Formula; Symmetry; Functional; Result
LiLa2SbO6; P21/c; DFT-HSE06; conventional cell volume (20 atoms) 257.8 Å³
MgPt6Al; P4/mmm; OFR2; conventional cell volume (8 atoms) 118.1 Å³